[HSE06] BaAgSF (P4/nmm), point defect V_F: ε(+1/0) − E_v = 2.50 eV, E_c − ε(+1/0) = 0.02 eV
[DD-RSH-CAM] cadmium beryllium sulfide (CdBeS2) (Pna2_1), point defect Be_i: ε(-1/-2) − E_v = 3.99 eV, E_c − ε(-1/-2) = 0.16 eV
[r²SCAN with HSE06 band edges] AgGaSiS4 (I-4), point defect Ni_Ga (remark: further charges may be stable): ε(+1/0) − E_v = 0.44 eV, E_c − ε(+1/0) = 3.12 eV, ε(0/-1) − E_v = 1.28 eV, E_c − ε(0/-1) = 2.27 eV, ε(-1/-2) − E_v = 3.01 eV, E_c − ε(-1/-2) = 0.54 eV
[HSE06] Sn3O4 (tritin tetroxide) (P4_2/mbc), point defect Cl_O, Wyckoff site 8g, x = 0.33, y = 0.83, z = 0.25: ε(+1/-1) − E_v = 1.80 eV, E_c − ε(+1/-1) = 0.56 eV